First-principles data

At the r2SCAN meta-GGA level, B-type Pm2O3 shows an electron polaron coupling constant α of 3.45, a polaron binding energy for electrons of 202 meV, an electron effective mass including polaronic renormalisation of 2.8 m_e and a ⟨ħω_LO⟩ of 55 meV.

According to r²SCAN+rVV10 and r²SCAN, 4H-SnSe2 has an electron polaron coupling constant α of 0.579, a polaron binding energy for electrons of 15 meV, an electron effective mass including polaronic renormalisation of 0.33 m_e and a ⟨ħω_LO⟩ of 25 meV.

According to r2SCAN meta-GGA, BaZnB2O5 in C2, #5 has an electron polaron coupling constant α of 2.79, a polaron binding energy for electrons of 142 meV, an electron effective mass including polaronic renormalisation of 0.92 m_e and a ⟨ħω_LO⟩ of 49 meV.

At the r2SCAN meta-GGA level, Sr2PrSbO6 in P21/c, #14 shows an electron polaron coupling constant α of 2.49, a polaron binding energy for electrons of 149 meV, an electron effective mass including polaronic renormalisation of 0.96 m_e and a ⟨ħω_LO⟩ of 58 meV.

According to r2SCAN meta-GGA, chalcopyrite CdSiAs2 has an electron polaron coupling constant α of 0.102, a polaron binding energy for electrons of 2.8 meV, an electron effective mass including polaronic renormalisation of 0.079 m_e, a Fröhlich coupling constant α for holes of 0.175, a polaron binding energy Ep (holes) of 4.7 meV and a ⟨ħω_LO⟩ of 27 meV.

At the r2SCAN meta-GGA level, BPSe4 in I-4 shows an electron polaron coupling constant α of 0.479, a polaron binding energy for electrons of 20 meV, an electron effective mass including polaronic renormalisation of 1.2 m_e, a Fröhlich coupling constant α for holes of 0.319, a polaron binding energy Ep (holes) of 14 meV and a m_pol (holes) of 0.49 m_e.

According to r2SCAN meta-GGA, sillimanite (Al2SiO5) in Pnma has an electron polaron coupling constant α of 1.80, a polaron binding energy for electrons of 172 meV, an electron effective mass including polaronic renormalisation of 0.61 m_e and a ⟨ħω_LO⟩ of 94 meV.

According to r²SCAN+rVV10 and r²SCAN, C18H16N14O2Zn in P-1, #2 has an electron polaron coupling constant α of 3.59, a polaron binding energy for electrons of 125 meV and a ⟨ħω_LO⟩ of 34 meV.

According to r2SCAN meta-GGA, beta-GaN has an electron polaron coupling constant α of 0.420, a polaron binding energy for electrons of 38 meV, an electron effective mass including polaronic renormalisation of 0.19 m_e, a Fröhlich coupling constant α for holes of 0.960, a polaron binding energy Ep (holes) of 88 meV and a m_pol (holes) of 1.2 m_e.

At the r2SCAN meta-GGA level, YCuSc4S8 in R3m shows an electron polaron coupling constant α of 1.13, a polaron binding energy for electrons of 49 meV, an electron effective mass including polaronic renormalisation of 0.92 m_e, a Fröhlich coupling constant α for holes of 2.09, a polaron binding energy Ep (holes) of 92 meV and a m_pol (holes) of 4.2 m_e.

At the r2SCAN meta-GGA level, La2GaN3 (lanthanum gallium nitride) in C2/c, #15 shows an electron polaron coupling constant α of 1.69, a polaron binding energy for electrons of 99 meV, an electron effective mass including polaronic renormalisation of 1.4 m_e and a ⟨ħω_LO⟩ of 57 meV.

At the r2SCAN meta-GGA level, Cs2GeF6 in Fm-3m, #225 shows an electron polaron coupling constant α of 5.58, a Fröhlich coupling constant α for holes of 40.9 and a ⟨ħω_LO⟩ of 26 meV.